orthorhombic Cs2CaTe2 (space group Ibam) by r2SCAN+rVV10 → hole mass (along b) 0.96 m_e, hole mass (along c) 1.1 m_e, hole mass (along a) 3.9 m_e